With r2SCAN+rVV10, we obtain for In4Te5 [P-3m1] a cell volume V of 275.9 Å³ and a number of formula units Z of 1.
With PET-OMat-S (machine-learned potential), we obtain for Al<sub>2</sub>In<sub>4</sub>N<sub>3</sub>Sb<sub>3</sub> [P3m1] a cell volume V (12 atoms) of 253.4 Å³ and a volume per atom of 21.12 Å³.
With GFN1-xTB (tight binding), we obtain for CSi<sub>3</sub> [P3m1] a cell volume V (Z = 2) of 130.3 Å³.
With HSE06+D3(BJ), we obtain for LuGeTe3 [P-31m] a cell volume V (10 atoms) of 305.3 Å³.
With PBE, we obtain for Pb<sub>4</sub>MgSSe<sub>4</sub> [I4mm] a cell volume V (20 atoms) of 561.2 Å³ and a volume per atom of 28.06 Å³.
With PBEsol+D3, we obtain for Al<sub>2</sub>PSb [P3m1] a cell volume V (4 atoms) of 96.78 Å³.
With r²SCAN, we obtain for Mg2Al3Ge [R-3m] a cell volume V (hexagonal axes, Z = 3) of 328.9 Å³.
With r²SCAN, we obtain for Ga<sub>7</sub>Rh<sub>2</sub>Co<sub>2</sub>Cr<sub>2</sub> [R-3m] a cell volume V (hexagonal axes) of 534.3 Å³, a number of formula units Z of 3 and a volume per atom of 13.70 Å³.
Calculations on tetragonal InTlTe<sub>2</sub> [I4/mcm] with r²SCAN yield a cell volume V of 545.8 Å³ and a number of atoms in the cell of 16.
With HSE06, we obtain for Al<sub>3</sub>W<sub>3</sub>NbTa<sub>2</sub>Ti<sub>3</sub> [Imm2] a cell volume V of 391.0 Å³, a number of formula units Z of 2 and a volume per atom of 16.29 Å³.
With r²SCAN, we obtain for AuRh<sub>5</sub>C<sub>4</sub> [P3] a cell volume V of 1017 Å³ and a number of formula units Z of 8.
Calculations on Zn<sub>2</sub>CuPdSr<sub>4</sub> [P-62m] with r²SCAN yield a cell volume V (Z = 3) of 794.8 Å³ and a volume per atom of 33.12 Å³.
With rigid-ion Morse (force field), we obtain for SnTi<sub>2</sub>GeO<sub>8</sub> [Immm] a cell volume V of 253.8 Å³ and a number of formula units Z of 2.
Calculations on Pt<sub>4</sub>Zr<sub>3</sub>Sb<sub>4</sub> [I-42m] with PBEsol yield a cell volume V (22 atoms) of 500.6 Å³ and a volume per atom of 22.75 Å³.
Calculations on Zn<sub>4</sub>Ir<sub>4</sub>YLa<sub>3</sub>Ca<sub>4</sub> [C2] with PBEsol yield a cell volume V of 746.0 Å³, a number of atoms in the cell of 32 and a volume per atom of 23.31 Å³.
Calculations on Zn<sub>2</sub>CdS<sub>3</sub> [Cc] with PET-OMAD-S (machine-learned potential) yield a cell volume V (24 atoms) of 501.5 Å³ and a volume per atom of 20.90 Å³.
Calculations on Sn<sub>2</sub>Pb<sub>3</sub>Se<sub>2</sub>Te<sub>3</sub> [C2] with MACE-MPA-0 (machine-learned potential) yield a cell volume V (Z = 2) of 648.4 Å³.
With r2SCAN+rVV10, we obtain for BiCu<sub>2</sub>Pd [P1] a cell volume V (Z = 19) of 1285 Å³.
Calculations on ZnYAsO [R-3m] with MACE-MPA-0 (machine-learned potential) yield a cell volume V (hexagonal axes) of 430.7 Å³ and a number of formula units Z of 6.
With HSE06, we obtain for CuGa3As2Te2 [P-4m2] a cell volume V (Z = 1) of 201.5 Å³.
With r2SCAN+rVV10, we obtain for Sc2GaHfSe6 [C2/m] a cell volume V of 1048 Å³ and a number of atoms in the cell of 40.
Calculations on AgCrGe<sub>2</sub> [P2<sub>1</sub>] with r²SCAN yield a cell volume V (8 atoms) of 135.7 Å³.
With HSE06, we obtain for InBe<sub>31</sub>PTe<sub>31</sub> [P1] a cell volume V (64 atoms) of 1435 Å³.
Calculations on Li4BaSe2I2 [P4/mmm] with PBE+D3 yield a cell volume V (Z = 1) of 265.9 Å³.